Q: What does r2SCAN give for LiLaNiSn (space group F-43m)?
A: The E_hull is 74 meV atom⁻¹, the energy of cohesion is 3.89 eV/atom, the density is 6.89 g cm⁻³ and the formation energy E_f calculated with spin–orbit coupling (SOC) is -0.539 eV/atom.